Calculated properties

orthorhombic AlZn2La6 (space group No. 71) was studied in DFT (r2SCAN), where its DOS at EF equals 1.29 per eV per atom.
monoclinic Al2In2Au6Sr (space group No. 12) was studied in DFT (r2SCAN), where its DOS at EF equals 0.33 per eV per atom.
monoclinic Al2Ca3Si4 (space group No. 12) was studied in DFT (r2SCAN), where its DOS at EF equals 0.061 per eV per atom.
monoclinic RhNi2Ag2O6 (space group No. 12) was studied in r2SCAN+U, where its DOS at EF equals 0.31 per eV per atom.
Within DFT (r2SCAN), orthorhombic Pb3Pt2PdEu2La (space group No. 38) is found to have a DOS at EF of 0.87 per eV per atom.
Y8MnIn3 (space group P63mc) was studied in DFT (r2SCAN), where its DOS at EF equals 0.48 per eV per atom.
Within DFT (r2SCAN), monoclinic Ru3MoNb6 (space group No. 11) is found to have a DOS at EF of 0.39 per eV per atom.
orthorhombic Zn2PdIr2MgY3 (space group No. 38) was studied in DFT (r2SCAN), where its DOS at EF equals 0.63 per eV per atom.
Within DFT (r2SCAN), orthorhombic RhNi14Co (space group No. 38) is found to have a DOS at EF of 1.12 per eV per atom.
Within DFT (r2SCAN), monoclinic GaRhLa3 (space group No. 12) is found to have a DOS at EF of 0.75 per eV per atom.
monoclinic Y4Ba3Te8 (space group No. 12) was studied in r2SCAN+rVV10, where its DOS at EF equals 0.32 per eV per atom.
Within DFT (r2SCAN), tetragonal AuAgLa6 (space group No. 139) is found to have a DOS at EF of 0.92 per eV per atom.
triclinic YbSe4Cl6 (space group No. 2) was studied in r2SCAN+rVV10, where its DOS at EF equals 0.46 per eV per atom.
Within DFT (r2SCAN), tetragonal Zn2Ag5Sr2 (space group No. 123) is found to have a DOS at EF of 0.37 per eV per atom.
Within DFT (r2SCAN), tetragonal Ca5Ge3 (space group No. 140) is found to have a DOS at EF of 0.20 per eV per atom.
Mg2RhGa6 (space group P-3m1) was studied in DFT (r2SCAN), where its DOS at EF equals 0.32 per eV per atom.